Simulation summary

Task: estimate the r2SCAN+rVV10 result for monoclinic C2H12BI3N2 (P21/m).
Answer: average Bader volume per C atom 9.8 Å^3, average Bader volume per H atom 6.6 Å^3, average Bader volume per B atom 2.5 Å^3, average Bader volume per N atom 11.4 Å^3 and average Bader volume per I atom 47.2 Å^3

Q: What does r²SCAN give for monoclinic Hf1 Na2 O11 Si4 (C2/c)?
A: The average Bader volume per Na atom is 9.4 Å^3, the average Bader volume per Hf atom is 9.9 Å^3, the average Bader volume per Si atom is 2.8 Å^3 and the average Bader volume per O atom is 17.6 Å^3.

Task: estimate the r2SCAN+rVV10 result for rhombohedral Ba2 Cu1 Ni1 (R3m).
Answer: average Bader volume per Ba atom 44.8 Å^3, average Bader volume per Ni atom 22.5 Å^3 and average Bader volume per Cu atom 21.5 Å^3

Q: What does r²SCAN give for monoclinic H5 Na1 O6 P2 (Cc)?
A: The average Bader volume per Na atom is 8.5 Å^3, the average Bader volume per H atom is 4.4 Å^3, the average Bader volume per P atom is 3.6 Å^3 and the average Bader volume per O atom is 17.5 Å^3.

Q: What does r2SCAN+rVV10 give for monoclinic I4 La1 Rb1 (C2/c)?
A: The average Bader volume per Rb atom is 29.9 Å^3, the average Bader volume per La atom is 23.1 Å^3 and the average Bader volume per I atom is 56.0 Å^3.

Q: What does r²SCAN give for perovskite BiRhO3?
A: The average Bader volume per Bi atom is 15.9 Å^3, the average Bader volume per Rh atom is 11.9 Å^3 and the average Bader volume per O atom is 11.0 Å^3.

Task: estimate the r2SCAN+rVV10 result for monoclinic C4H9FeN2O2S (C2/m).
Answer: average Bader volume per N atom 13.1 Å^3, average Bader volume per H atom 6.4 Å^3, average Bader volume per Fe atom 11.3 Å^3, average Bader volume per C atom 8.7 Å^3, average Bader volume per O atom 16.4 Å^3 and average Bader volume per S atom 25.2 Å^3

Q: What does r²SCAN give for cubic Pd1 Rh1 Sn1 Zr1 (F-43m)?
A: The average Bader volume per Zr atom is 13.2 Å^3, the average Bader volume per Rh atom is 19.9 Å^3, the average Bader volume per Pd atom is 18.5 Å^3 and the average Bader volume per Sn atom is 18.4 Å^3.

Task: estimate the r²SCAN result for hexagonal Al1 S7 Ti1 Y3 (P63).
Answer: average Bader volume per Y atom 14.7 Å^3, average Bader volume per Al atom 4.9 Å^3, average Bader volume per Ti atom 10.3 Å^3 and average Bader volume per S atom 27.1 Å^3

Q: What does r²SCAN give for monoclinic Al1 Bi3 Mo2 O12 (C2/c)?
A: The average Bader volume per Bi atom is 17.2 Å^3, the average Bader volume per Al atom is 3.7 Å^3, the average Bader volume per Mo atom is 9.9 Å^3 and the average Bader volume per O atom is 14.1 Å^3.

Task: estimate the r2SCAN+rVV10 result for cubic Al1 Ga7 Sb8 (F-43m).
Answer: average Bader volume per Ga atom 20.6 Å^3, average Bader volume per Al atom 10.0 Å^3 and average Bader volume per Sb atom 37.8 Å^3

Task: estimate the r²SCAN result for NbPt12Sn3 (P4/mmm).
Answer: average Bader volume per Nb atom 11.5 Å^3, average Bader volume per Pt atom 17.2 Å^3 and average Bader volume per Sn atom 13.8 Å^3

Q: What does r2SCAN+U give for trigonal Al1 Cr2 Fr1 O8 (P-3m1)?
A: The average Bader volume per Fr atom is 38.5 Å^3, the average Bader volume per Al atom is 3.2 Å^3, the average Bader volume per Cr atom is 7.3 Å^3 and the average Bader volume per O atom is 16.7 Å^3.

Task: estimate the r²SCAN result for Co3C (Pnma).
Answer: average Bader volume per Co atom 9.4 Å^3 and average Bader volume per C atom 7.8 Å^3

Task: estimate the r²SCAN result for tetragonal H6 Mg1 Na2 Pd1 (P4/mmm).
Answer: average Bader volume per Na atom 9.0 Å^3, average Bader volume per Mg atom 5.8 Å^3, average Bader volume per Pd atom 19.6 Å^3 and average Bader volume per H atom 9.8 Å^3

Q: What does r²SCAN give for tetragonal Pd4 Sn3 Sr2 Zn1 (P-4m2)?
A: The average Bader volume per Sr atom is 19.4 Å^3, the average Bader volume per Pd atom is 24.2 Å^3, the average Bader volume per Zn atom is 17.4 Å^3 and the average Bader volume per Sn atom is 24.0 Å^3.